We ran r2SCAN meta-GGA on VWB4 in Immm and found that its unit cell volume (Z = 2) is 99.31 Å³.
When LuCuAsO in P4/nmm is calculated with r2SCAN meta-GGA, the unit cell volume is 125.8 Å³, the number of atoms in the cell is 8 and the volume per atom is 15.73 Å³.
When In3CrF6 in Pnnm is calculated with r2SCAN+U, the unit cell volume is 358.0 Å³, the number of formula units Z is 2 and the volume per atom is 17.90 Å³.
We ran r2SCAN meta-GGA on VWMo6 in Cmmm and found that its unit cell volume (Z = 2) is 245.9 Å³.
When Rb2K4SbBi in Amm2 is calculated with HSE06 hybrid DFT, the unit cell volume (Z = 2) is 752.7 Å³ and the volume per atom is 47.05 Å³.
We ran MACE-MPA-0 (machine-learned potential) on AuCu3O2 in P2 and found that its unit cell volume (12 atoms) is 170.9 Å³.
We ran DFT-LDA on MgZn2V2O8 in C2/m and found that its unit cell volume is 277.2 Å³, its number of atoms in the cell is 26 and its volume per atom is 10.66 Å³.
We ran HISS on AuCu2Zn in I-4m2 and found that its unit cell volume is 110.9 Å³, its number of formula units Z is 2 and its volume per atom is 13.86 Å³.
When Al5GaPN5 in Cm is calculated with DFT (PBEsol), the unit cell volume is 286.1 Å³ and the number of formula units Z is 2.
We ran r2SCAN meta-GGA on CeB12H12 in P31c and found that its unit cell volume (Z = 2) is 487.0 Å³.
We ran DFT (PBE) on bcc Fe and found that its unit cell volume is 22.82 Å³ and its number of atoms in the cell is 2.
We ran r2SCAN+rVV10 on LaBiO3 in R3c and found that its unit cell volume (hexagonal axes) is 497.7 Å³ and its number of atoms in the cell is 30.